When ferroelectric NbLiO₃ is calculated with r2SCAN meta-GGA, the shortest Nb–O bond length is 1.88 angstrom and the shortest Li–O bond length is 2.05 angstrom. When BaCaAu2 (P63/mmc) is calculated with r2SCAN meta-GGA, the shortest Ca–Au bond length is 2.99 angstrom and the shortest Ba–Au bond length is 3.45 angstrom. When AuAlS₂ (gold aluminum sulfide) (Cmme) is calculated with r2SCAN+rVV10, the shortest Al–S bond length is 2.27 angstrom and the shortest Au–S bond length is 2.30 angstrom. When Zr₄Ni₃As₈ (zirconium nickel arsenide) (P4̄m2) is calculated with r2SCAN meta-GGA, the shortest Ni–As bond length is 2.27 angstrom, the minimum As–As interatomic distance is 2.70 angstrom and the shortest Zr–As bond length is 2.85 angstrom. We ran r2SCAN meta-GGA on AcHfIrO₆ (actinium hafnium iridium oxide) (P312) and found that its shortest Ir–O bond length is 1.98 angstrom, its shortest Hf–O bond length is 2.08 angstrom and its shortest Ac–O bond length is 2.53 angstrom. We ran r2SCAN meta-GGA on Ag₂EuBaS₂F₂ (P4mm) and found that its shortest Eu–F bond length is 2.48 angstrom, its shortest Ba–F bond length is 2.64 angstrom and its shortest Ag–S bond length is 2.69 angstrom. We ran r2SCAN+U on WO2F (C2/c) and found that its shortest W–O bond length is 1.84 angstrom and its shortest W–F bond length is 2.03 angstrom. When PuO₂H₂Br (P2₁/m) is calculated with r2SCAN+U, the shortest O–H bond length is 0.97 angstrom, the shortest Pu–O bond length is 2.41 angstrom and the shortest H–Br bond length is 2.64 angstrom. We ran r2SCAN+rVV10 on C4H14Cl2N2 (P21/c) and found that its shortest H–N bond length is 1.03 angstrom, its shortest C–H bond length is 1.09 angstrom and its shortest H–Cl bond length is 2.18 angstrom. We ran r2SCAN meta-GGA on Na₂ZrOsO₆ (sodium zirconium osmium oxide) (Fm3̄m) and found that its shortest Os–O bond length is 1.90 angstrom, its shortest Zr–O bond length is 2.06 angstrom and its shortest Na–O bond length is 2.80 angstrom. We ran r2SCAN+U on CaMg₁₄FeO₁₆ (calcium magnesium iron oxide) (Pmmm) and found that its shortest Fe–O bond length is 2.02 angstrom, its shortest Mg–O bond length is 2.02 angstrom and its shortest Ca–O bond length is 2.14 angstrom. When EuAl₄S₇ (europium aluminum sulfide) (Pmn2₁) is calculated with r2SCAN meta-GGA, the shortest Al–S bond length is 2.22 angstrom and the shortest Eu–S bond length is 3.01 angstrom.